Computed values

[DFT-r2SCAN] CaWO4 in No. 141: cohesive energy Ec including the spin-orbit interaction = 6.32 eV atom⁻¹
[r2SCAN+rVV10] C18H14Cl2N2Pt in No. 15: cohesive energy Ec including the spin-orbit interaction = 5.19 eV atom⁻¹
[DFT-r2SCAN] RbNaOsF6 in P312: cohesive energy Ec including the spin-orbit interaction = 4.12 eV atom⁻¹
[DFT-r2SCAN] Ca2NiPt4Si3 in No. 115: cohesive energy Ec including the spin-orbit interaction = 5.22 eV atom⁻¹
[DFT-r2SCAN] Na2HfSi4O11 in C2/c: cohesive energy Ec including the spin-orbit interaction = 6.25 eV atom⁻¹
[DFT-r2SCAN] Ti3TaO8 in P2: cohesive energy Ec including the spin-orbit interaction = 6.92 eV atom⁻¹
[r2SCAN+rVV10] 1T-PtS2 in P-3m1: cohesive energy Ec including the spin-orbit interaction = 4.34 eV atom⁻¹; vs expt.: cohesive energy 4.25 eV per atom (heats of formation)
[DFT-r2SCAN] K3NaOs2O8 in No. 164: cohesive energy Ec including the spin-orbit interaction = 4.50 eV atom⁻¹
[r2SCAN+rVV10] HfNb6Cl18 in R-3: cohesive energy Ec including the spin-orbit interaction = 4.51 eV atom⁻¹
[r2SCAN+rVV10] PtB2S4O16 in No. 2: cohesive energy Ec including the spin-orbit interaction = 4.77 eV atom⁻¹
[DFT-r2SCAN] anatase HfO2: cohesive energy Ec including the spin-orbit interaction = 7.67 eV atom⁻¹; vs expt.: HfO2 (monoclinic, P21/c): cohesive energy 7.6959 eV per atom (0 K)
[DFT-r2SCAN] TaMnCoAl in F-43m: cohesive energy Ec including the spin-orbit interaction = 5.06 eV atom⁻¹